Calculated properties

formula	space group	theory	result
Ga$_{7}$P$_{2}$As$_{5}$	R3m, rhombohedral	DFT-LDA	conventional cell volume (hexagonal axes, 42 atoms) 901.9 Å³; volume per atom 21.47 Å³
InRu$_{2}$Hf	Fm$\bar{3}$m, cubic	PET-OMat-S (machine-learned potential)	conventional cell volume 270.0 Å³; number of atoms in the cell 16; volume per atom 16.87 Å³